First-principles data

r²SCAN+U gives ZnMn3(P2O7)2 (space group P21/c, No. 14) a mean Bader basin volume (Zn) of 10.7 Å³, a mean Bader basin volume (Mn) of 10.0 Å³, a mean Bader basin volume (P) of 2.8 Å³ and a mean Bader basin volume (O) of 14.0 Å³.
r²SCAN+U gives InUBr6 (space group R-3, No. 148) an energy above hull of 175 meV/atom and a density of 4.62 g/cm³.
r2SCAN meta-GGA gives Na2MoO4 (sodium molybdate) (space group Fd-3m, No. 227) a density of 3.67 g/cm³, an energy above competing phases of -103 meV/atom and a cohesive energy of 4.97 eV/atom. As measured, it has a density of 3.6 g/cm³ (cubic, H1_1 type).
HSE12 gives Zr4GaSi (space group I422) a bulk modulus of 124 GPa.
r²SCAN+rVV10 gives amorphous Al76Si14Sr10 oxide (remark: a learned potential made the glass) a density of 3.134 g/cm³, a Young's modulus of 117.966 GPa, a mean coordination of the cations of 4.667, a mean bond length of 1.912 Å and a formation energy of -3.202 eV/atom.
r2SCAN meta-GGA predicts that GdCu3O3 (space group P-4, No. 81) has a largest atomic moment of 6.81 μB, a magnetisation of 0.00 T and a lead of parallel spins over the best other order of -4 meV per magnetic atom.
DFT (PBEsol) gives Hf4CN (space group I41md, No. 109) a shear modulus of 105 GPa and a Young's modulus of 266 GPa.
r2SCAN meta-GGA gives La2MnPt3Ga4 (space group P-4m2) an elastic constant (C11) of 142 GPa, an elastic constant (C12) of 92.8 GPa, an elastic constant (C13) of 99.3 GPa, an elastic constant (C33) of 154 GPa, an elastic constant (C44) of 45.4 GPa and an elastic constant (C66) of 20.5 GPa.
r2SCAN meta-GGA predicts that La2Ni4In5 (space group Fmmm, No. 69) has a width of hyperbolic range of 0.00 eV and a mean interband ε2 from 800 to 2500 nm of 42.
r²SCAN+U gives BaCoTe2O8 (space group C2/m, No. 12) an energy above hull of 159 meV/atom, a density of 4.91 g/cm³ and a formation energy with spin-orbit coupling of -1.484 eV/atom.
r2SCAN meta-GGA gives ScHfRhIr (space group F-43m, No. 216) a mean Bader charge (Sc) of 1.62 e, a mean Bader charge (Hf) of 1.71 e, a mean Bader charge (Rh) of -1.31 e and a mean Bader charge (Ir) of -2.02 e.
HSE06 hybrid DFT predicts that V_Mo-H_i in 2H-molybdenum disulfide (space group P63/mmc, No. 194) (remark: v_Mo–H_i(-3) may not be converged; shallow levels aren't counted) has a lowest stable charge of -3 e.